DFT results

HSEsol predicts that monoclinic AuRbI3 in C2/m has a cell volume V of 806.4 Å³ and a number of atoms in the cell of 20.